First-principles data

compound, symmetry, method, result
Sr2HfNbO6, "P4/mmm, #123", r2SCAN+rVV10, cell volume V (Z = 1) 134.7 Å³
TiTc2Sb, "Fm-3m, #225", PBEsol, cell volume V 246.1 Å³; number of formula units Z 4
NbPO5, Ima2, r2SCAN, cell volume V (Z = 8) 623.3 Å³
In3B5N8, "P3m1, #156", PBE+D3(BJ), cell volume V 182.7 Å³; number of atoms in the cell 16
GaIn3Sb3As, Pmm2, optB88-vdW, cell volume V 268.2 Å³; number of atoms in the cell 8
Ta5Al6, "Cmmm, #65", PBEsol, cell volume V 358.0 Å³; number of atoms in the cell 22
K2MgCl4, "I4/mmm, #139", r2SCAN+rVV10, cell volume V 371.6 Å³; number of formula units Z 2
CrTaO4, Cmmm, PET-OMat-S (machine-learned potential), cell volume V (12 atoms) 135.4 Å³